r²SCAN+rVV10 and r²SCAN predicts that orthorhombic BaAg₂GeSe₄ (space group No. 23) has an elastic constant (C11) of 96.8 GPa, an elastic constant (C12) of 44.8 GPa, an elastic constant (C13) of 31.7 GPa, an elastic constant (C22) of 51.4 GPa, an elastic constant (C23) of 25.0 GPa and an elastic constant (C33) of 49.2 GPa.

r²SCAN gives Ag2AuSb (space group P4/mmm) an elastic constant (C11) of 124 GPa, an elastic constant (C12) of 92.4 GPa, an elastic constant (C13) of 81.4 GPa, an elastic constant (C33) of 122 GPa, an elastic constant (C44) of 12.5 GPa and an elastic constant (C66) of 22.2 GPa.

r²SCAN+U predicts that monoclinic CsMnGa₂(PO₄)₃·2H₂O (space group No. 15) has an elastic constant (C46) of -0.2 GPa.

r²SCAN gives orthorhombic NdC₆N₉ (space group No. 63) an elastic constant (C11) of 146 GPa, an elastic constant (C12) of 32.1 GPa, an elastic constant (C13) of 38.3 GPa, an elastic constant (C22) of 39.5 GPa, an elastic constant (C23) of 9.7 GPa and an elastic constant (C33) of 36.3 GPa.

r²SCAN gives Ru2ZnSn (space group Fm-3m) an elastic constant (C11) of 286 GPa, an elastic constant (C12) of 162 GPa and an elastic constant (C44) of 112 GPa.

r²SCAN+U gives monoclinic Nb₉MoO₂₅ (space group No. 5) an elastic constant (C44) of 49.0 GPa, an elastic constant (C55) of 82.1 GPa, an elastic constant (C66) of 49.7 GPa, an elastic constant (C15) of 47.5 GPa, an elastic constant (C25) of -0.2 GPa and an elastic constant (C35) of -48.1 GPa.

r²SCAN predicts that Gd4Hf3O12 (space group P-1) has an elastic constant (C24) of 8.8 GPa, an elastic constant (C25) of -6.6 GPa, an elastic constant (C26) of -2.8 GPa, an elastic constant (C34) of 14.4 GPa, an elastic constant (C35) of -4.4 GPa and an elastic constant (C36) of -2.9 GPa.

r²SCAN gives tetragonal Nb₄Mo₃Mn (space group No. 123) an elastic constant (C11) of 335 GPa, an elastic constant (C12) of 109 GPa, an elastic constant (C13) of 113 GPa, an elastic constant (C33) of 333 GPa, an elastic constant (C44) of 47.4 GPa and an elastic constant (C66) of 53.4 GPa.

r²SCAN+U predicts that monoclinic Mn₂WO₅ (space group No. 15) has an elastic constant (C46) of -1.4 GPa.

r²SCAN+U gives MnAlCrO₄ spinel (space group No. 74) an elastic constant (C44) of 103 GPa, an elastic constant (C55) of 110 GPa and an elastic constant (C66) of 51.4 GPa.

r²SCAN predicts that cubic Hf₃SiO₈ (space group No. 215) has an elastic constant (C11) of 412 GPa, an elastic constant (C12) of 174 GPa and an elastic constant (C44) of 87.6 GPa.

r²SCAN+rVV10 gives triclinic C₁₂H₁₂F₄O₈Zn (space group No. 2) an elastic constant (C11) of 34.0 GPa, an elastic constant (C12) of 11.1 GPa, an elastic constant (C13) of 14.6 GPa, an elastic constant (C22) of 35.3 GPa, an elastic constant (C23) of 11.6 GPa and an elastic constant (C33) of 34.0 GPa.